{"compound": "glaserite-type K3ScV2O8", "system": "ion: K, by: vacancy, directions: 3", "method": "a learned potential (on structures that it relaxed and DFT didn't)", "migration barrier for K by vacancies in all three directions, by a learned potential [eV]": 3.01}